Computed values

According to r²SCAN with HSE06 band edges, a cobalt-on-copper substitution in SrCu2GeSe4 in Ama2, #40 (remark: further charges may be stable) has a 0–0 transition energy for electron capture starting from charge state +1 of 0.95 eV, a d_FC (electron capture, initial charge state +1) of 0.23 eV, a mean phonon energy of the q → q − 1 electron-capture transition with q = +1 of 20 meV, a lower bound to the Huang-Rhys S factor for electron capture at a centre in charge state +1 of 11.5, a classical energy barrier to non-radiative electron capture by the defect in charge state +1 of 0.57 eV and a peak photon energy emitted if electron capture by the +1 charge state is radiative of 0.72 eV. At the r²SCAN+rVV10 with HSE06 band edges level, a holmium-on-copper substitution in KCu2NbSe4 in Ama2, #40 (Wyckoff site 4b, x = 0.25, y = 0.39, z = 0.25) (remark: further charges may be stable) shows a 0–0 transition energy for electron capture starting from charge state +2 of 1.25 eV, a d_FC (electron capture, initial charge state +2) of 0.28 eV, a mean phonon energy of the q → q − 1 electron-capture transition with q = +2 of 20 meV, a lower bound to the Huang-Rhys S factor for electron capture at a centre in charge state +2 of 14.2 and a peak photon energy emitted if electron capture by the +2 charge state is radiative of 0.98 eV.